Calculated properties

[DFT (PBE)] MnCuInAl (space group P4mm) (remark: without LO-TO splitting): highest Γ-point phonon frequency = 285 cm^-1
[r2SCAN meta-GGA] NaNb3O6 (space group C2/m, #12): ΔEf = -2.47 eV atom⁻¹
[PBEsol with the coupling to phonons] Al2Ca3Si4 (space group P-3m1, #164): Sommerfeld coefficient = 12.63 mJ/(mol K²)
[r2SCAN meta-GGA] GaGeMn2Sr (space group I4mm, #107): largest atom-resolved magnetic moment = 3.90 μ_B, volume magnetization μ0M = 0.00 T, magnitude of the spin polarisation P at the Fermi energy = 0.0 %, energy change from FM to the most stable non-FM ordering = -148 meV per magnetic atom